| Crystal | Space group | Case | Method | Remark | Result |
|---|---|---|---|---|---|
| PrP5 | P21/m | holes | hybrid DFT (HSE06) | - | S at carrier concentration 1e+18 cm⁻³ and T = 300 K 462 μV K⁻¹; S at carrier concentration 1e+19 cm⁻³ and T = 300 K 269 μV K⁻¹; S at carrier concentration 1e+20 cm⁻³ and T = 300 K 112 μV K⁻¹; S at carrier concentration 1e+21 cm⁻³ and T = 300 K 45 μV K⁻¹ |
| holmium vanadate | I4₁/amd, no. 141 | n-type carriers | hybrid DFT (HSE06) | - | S at carrier concentration 1e+18 cm⁻³ and T = 300 K -508 μV K⁻¹; S at carrier concentration 1e+19 cm⁻³ and T = 300 K -312 μV K⁻¹; S at carrier concentration 1e+20 cm⁻³ and T = 300 K -134 μV K⁻¹; S at carrier concentration 1e+21 cm⁻³ and T = 300 K -35 μV K⁻¹ |
| CdSnAsP | I2₁2₁2₁, no. 24 | n-type carriers | HSE06 with spin–orbit coupling | - | S at carrier concentration 1e+18 cm⁻³ and T = 300 K -149 μV K⁻¹; S at carrier concentration 1e+19 cm⁻³ and T = 300 K -46 μV K⁻¹ |
| YInS₃ | P2₁/m, no. 11 | holes in the valence band | HSE06 with spin–orbit coupling | - | S at carrier concentration 1e+18 cm⁻³ and T = 300 K 589 μV K⁻¹; S at carrier concentration 1e+19 cm⁻³ and T = 300 K 392 μV K⁻¹; S at carrier concentration 1e+20 cm⁻³ and T = 300 K 205 μV K⁻¹; S at carrier concentration 1e+21 cm⁻³ and T = 300 K 59 μV K⁻¹ |
| cubic scandium sesquioxide | - | holes in the valence band | HSE06 with spin–orbit coupling | - | S at carrier concentration 1e+18 cm⁻³ and T = 300 K 751 μV K⁻¹; S at carrier concentration 1e+19 cm⁻³ and T = 300 K 553 μV K⁻¹; S at carrier concentration 1e+20 cm⁻³ and T = 300 K 355 μV K⁻¹; S at carrier concentration 1e+21 cm⁻³ and T = 300 K 163 μV K⁻¹ |
| Cs₂P₃ | Fmmm, no. 69 | n-type carriers | r2SCAN with spin–orbit coupling | The undoped crystal's own electrons and holes change the coefficient by 10 μV/K or more up to 10¹⁸ per cm³ at 900 K, and the second set's often at heavier doping and lower temperature too. Those values hang on the gap, and on giving electrons and holes the same relaxation time. r2SCAN usually makes a gap too narrow. HSE06 gives these bands a gap of 1.37 eV | S at carrier concentration 1e+18 cm⁻³ and T = 300 K -485 μV K⁻¹; S at carrier concentration 1e+19 cm⁻³ and T = 300 K -293 μV K⁻¹; S at carrier concentration 1e+20 cm⁻³ and T = 300 K -141 μV K⁻¹; S at carrier concentration 1e+21 cm⁻³ and T = 300 K -42 μV K⁻¹ |
| diboron trioxide-II | - | n-type carriers | HSE06 with spin–orbit coupling | - | S at carrier concentration 1e+18 cm⁻³ and T = 300 K -437 μV K⁻¹; S at carrier concentration 1e+19 cm⁻³ and T = 300 K -244 μV K⁻¹; S at carrier concentration 1e+20 cm⁻³ and T = 300 K -93 μV K⁻¹; S at carrier concentration 1e+21 cm⁻³ and T = 300 K -73 μV K⁻¹ |
| N-melilite (Y₂Si₃O₃N₄) | - | n-type carriers | HSE06 with spin–orbit coupling | - | S at carrier concentration 1e+18 cm⁻³ and T = 300 K -437 μV K⁻¹; S at carrier concentration 1e+19 cm⁻³ and T = 300 K -244 μV K⁻¹; S at carrier concentration 1e+20 cm⁻³ and T = 300 K -87 μV K⁻¹; S at carrier concentration 1e+21 cm⁻³ and T = 300 K -21 μV K⁻¹ |
| C₁₄H₁₀CdN₆S₂ | P1̄, no. 2 | holes in the valence band | r2SCAN with spin–orbit coupling | - | S at carrier concentration 1e+18 cm⁻³ and T = 300 K 580 μV K⁻¹; S at carrier concentration 1e+19 cm⁻³ and T = 300 K 383 μV K⁻¹; S at carrier concentration 1e+20 cm⁻³ and T = 300 K 198 μV K⁻¹; S at carrier concentration 1e+21 cm⁻³ and T = 300 K 62 μV K⁻¹ |
| ZnGa₂TeSe₃ | P1, no. 1 | n-type carriers | r2SCAN with spin–orbit coupling | - | S at carrier concentration 1e+18 cm⁻³ and T = 300 K -302 μV K⁻¹; S at carrier concentration 1e+19 cm⁻³ and T = 300 K -148 μV K⁻¹; S at carrier concentration 1e+20 cm⁻³ and T = 300 K -53 μV K⁻¹ |
| Bi₄Ta₂O₁₁ | P1̄, no. 2 | n-type carriers | r2SCAN with spin–orbit coupling | - | S at carrier concentration 1e+18 cm⁻³ and T = 300 K -615 μV K⁻¹; S at carrier concentration 1e+19 cm⁻³ and T = 300 K -418 μV K⁻¹; S at carrier concentration 1e+20 cm⁻³ and T = 300 K -231 μV K⁻¹; S at carrier concentration 1e+21 cm⁻³ and T = 300 K -77 μV K⁻¹ |
| monoclinic nickel diphosphide | - | holes in the valence band | r2SCAN with spin–orbit coupling | The undoped crystal's own electrons and holes change the coefficient by 10 μV/K or more up to 10¹⁹ per cm³ at 600 K and up to 10²⁰ at 900 K, and the second set's often at heavier doping and lower temperature too. Those values, of which some even have their sign reversed, hang on the gap, and on giving electrons and holes the same relaxation time. r2SCAN usually makes a gap too narrow | S at carrier concentration 1e+18 cm⁻³ and T = 300 K 667 μV K⁻¹; S at carrier concentration 1e+19 cm⁻³ and T = 300 K 469 μV K⁻¹; S at carrier concentration 1e+20 cm⁻³ and T = 300 K 274 μV K⁻¹; S at carrier concentration 1e+21 cm⁻³ and T = 300 K 105 μV K⁻¹ |